Calculated properties

Calculations on orthorhombic S2Si with optB86b-vdW yield a unit-cell volume of 290.5 Å³, a number of atoms in the cell of 12 and a volume per atom of 24.21 Å³.
With HSE06, we obtain for hexagonal In3IrRhTi3 (P-6) a unit cell volume of 139.8 Å³ and a number of atoms in the cell of 8.